Simulation summary

We ran PET-OMAD-S (machine-learned potential) on Al2NP (Pmn21) (+1.5% biaxial strain in the (001) plane) and found that its E$_{strain}$ is 5.476 meV atom⁻¹ and its mean in-plane stress (negative in compression) is 3.933 GPa.

When Ta$_{3}$WS$_{8}$ (tantalum tungsten sulfide) (#44) is calculated with r²SCAN+rVV10, the average Bader charge of Ta is 1.86 e, the average Bader charge of W is 1.46 e and the average Bader charge of S is -0.88 e.